Simulation summary

ordered Sr0.5Ca2.5P2 (space group C2/m) was studied in r2SCAN+rVV10, where its energy above hull equals 85 meV/atom, its cohesive energy equals 3.98 eV/atom and its density equals 2.52 g/cm³.
K2NaAgF4 (space group P2/m) was studied in DFT (r2SCAN), where its energy above hull equals 41 meV/atom, its cohesive energy equals 3.60 eV/atom and its density equals 3.70 g/cm³.
CoSeCl (space group P21/m) was studied in r2SCAN+rVV10, where its energy above hull equals 71 meV/atom, its cohesive energy equals 3.65 eV/atom and its density equals 5.06 g/cm³.
AgInF4 (space group Cmmm) was studied in DFT (r2SCAN), where its energy above hull equals 60 meV/atom, its cohesive energy equals 3.68 eV/atom and its density equals 5.14 g/cm³.
RbAgNdCl5 (space group C2/c) was studied in r2SCAN+rVV10 (remark: 4f levels left out), where its energy above hull equals 93 meV/atom and its density equals 3.43 g/cm³.
Within r2SCAN+rVV10, SrPbSe2 (space group P4/mmm) is found to have an energy above hull of 0.0 meV/atom, a cohesive energy of 4.15 eV/atom, a density of 6.34 g/cm³ and a formation energy with spin-orbit coupling of -1.477 eV/atom.
Within r2SCAN+U, NaFe2(HPO4)(PO4) (space group P-1) is found to have an energy above hull of 22 meV/atom and a density of 2.94 g/cm³.
Within r2SCAN+rVV10, Tc3Te4Cl (space group P-1) is found to have an energy above hull of 0.0 meV/atom, a cohesive energy of 4.38 eV/atom, a density of 6.98 g/cm³ and a formation energy with spin-orbit coupling of -0.465 eV/atom.